formula & symmetry & case & method & frequency below which heat is carried (50%) [cm-1] & frequency below which heat is carried (90%) [cm-1] \\
\hline
trigonal K$_{2}$GeF$_{6}$ & - & 300 K & r2SCAN & 60 & 338 \\
Zn$_{2}$GeF$_{8}$ & C2/m & 300 K & r2SCAN & 53 & 186 \\